| formula | theory | result |
|---|---|---|
| orthorhombic ZnSb (100) on a monoclinic Bi$_{2}$O$_{3}$ (10$\bar{1}$) substrate | r²SCAN+rVV10 | work of separation 0.44 J/m²; shortest distance across 1.95 Å; interface dipole 1.08 eV |
| Fm-3m KCl(100) on Fm-3m SnTe(100), fit 2 | r²SCAN+rVV10 | work of separation 0.236 J/m²; shortest distance across 3.18 Å; interface dipole -0.531 eV |
| hexagonal Hf$_{5}$Al$_{3}$N (10$\bar{1}$0) on a cubic NbN (100) substrate | r²SCAN+rVV10 | work of separation 2.55 J/m²; shortest distance across 2.04 Å; contact potential 1.48 eV |
| hexagonal TaB$_{2}$ (0001) on a tetragonal MnPd (110) substrate | r²SCAN+rVV10 | work of separation 4.45 J/m²; shortest distance across 2.67 Å; contact potential 0.70 eV |